DFT results

## FeIn24Si11S36 (space group No. 1)
r2SCAN+rVV10 results
unit cell volume (72 atoms): 1798 Å³

## TaIrCu2Ni2 (space group Imm2)
r²SCAN results
unit cell volume (12 atoms): 146.8 Å³